Simulation summary

Hf3Sr2O8 (No. 12), substitutional thulium on the strontium site; r²SCAN with HSE06 band edges (remark: further charges may be stable); zero-phonon line for hole capture in charge state 0: 5.20 eV; relaxation energy for hole capture in charge state 0: 1.16 eV; ⟨ħω⟩ (h⁺ capture, initial q = 0): 59 meV; Huang–Rhys factor (lower bound) for hole capture in the 0 charge state: 19.5; classical barrier height E_b for nonradiative h⁺ capture at q = 0: 3.52 eV; free-to-bound emission peak (radiative hole capture, initial q = 0): 4.04 eV
MgCu2SiSe4 (No. 31), missing selenium atom, Wyckoff site 2a, x = 0, y = 0.35, z = 0.89; DD-RSH-CAM (remark: further charges may be stable); 0–0 transition energy for electron capture starting from charge state +1: 2.15 eV; lattice relaxation energy for electron capture by the +1 charge state: 1.06 eV; luminescence peak if a centre of charge +1 captures an electron radiatively: 1.09 eV; full width at half maximum of the emission band at 300 K for electron capture at charge +1: 0.58 eV
matlockite-type SrClF (P4/nmm), interstitial F; r²SCAN with HSE06 band edges (remark: further charges may be stable); 0–0 transition energy for electron capture starting from charge state 0: 5.38 eV; lattice relaxation energy for electron capture by the 0 charge state: 1.41 eV; average phonon energy for electron capture in charge state 0: 29 meV; lower limit on the Huang–Rhys factor for electron capture by a center of charge 0: 49.1; classical electron capture barrier for charge state 0: 2.78 eV; luminescence peak if a centre of charge 0 captures an electron radiatively: 3.96 eV
UO3 (Pm-3m), O vacancy; r²SCAN with HSE06 band edges (remark: further charges may be stable; The perfect crystal gains by a distortion that a defect or a carrier set off in another calculation, so it is probably unstable at 0 K, and these numbers are for the undistorted form); zero-phonon line for hole capture in charge state +1: 1.89 eV; relaxation energy for hole capture in charge state +1: 0.57 eV; ⟨ħω⟩ (h⁺ capture, initial q = +1): 151 meV; classical barrier height E_b for nonradiative h⁺ capture at q = +1: 0.78 eV; free-to-bound emission peak (radiative hole capture, initial q = +1): 1.32 eV; PL FWHM (300 K, hole capture, initial charge +1): 0.69 eV